Simulation summary

DFT-HSE06 predicts that La$_{2}$NiAs$_{2}$ [I4/mmm] has a lowest optical phonon at the zone centre (negative if imaginary) of 51.03 cm⁻¹.

DFT-r2SCAN predicts that AuBiAs [P3m1] has a lowest optical phonon at the zone centre (negative if imaginary) of 46.79 cm⁻¹.

r²SCAN+rVV10 gives carbon diselenide [Pa$\bar{3}$] (at 1.5 GPa) a lowest optical phonon at the zone centre (negative if imaginary) of 34.40 cm⁻¹.

PET-OMat-S+D3(BJ) (machine-learned potential) gives B$_{5}$PAs$_{3}$Sb [R3m] a lowest optical phonon at the zone centre (negative if imaginary) of 82.54 cm⁻¹.

PET-MAD-S 1.6 (machine-learned potential) gives CuGaSiSe4 [I-4] a lowest optical phonon at the zone centre (negative if imaginary) of 72.16 cm⁻¹, a mean lattice thermal conductivity at 300 K of 6.821 W/(m K), a lattice thermal conductivity across the c axis at 300 K of 6.261 W/(m K), a lattice thermal conductivity along the c axis at 300 K of 7.941 W/(m K) and a mean lattice thermal conductivity at 300 K with a single isotope of each element of 6.931 W/(m K).

PET-OMAD-S (machine-learned potential) gives ditungsten nitride [P6$_{3}$/mmc] (+1.6% biaxial strain in the (0001) plane) a lowest optical phonon at the zone centre (negative if imaginary) of 92.78 cm⁻¹.

HSE06+D3(BJ) gives niobium dioxide fluoride [Cc] a lowest optical phonon at the zone centre (negative if imaginary) of 67.16 cm⁻¹.

Experiment gives unstrained CaO2 (tetragonal, I4/mmm) a refractive index of 1.895 (at 589 nm). DFT-PBEsol predicts that CaO2 [C2/c] (+2% uniaxial strain along [010]) has a lowest optical phonon at the zone centre (negative if imaginary) of 166.9 cm⁻¹, a mean electronic relative permittivity of 3.477 and a long-wavelength refractive index (mean over directions) of 1.865.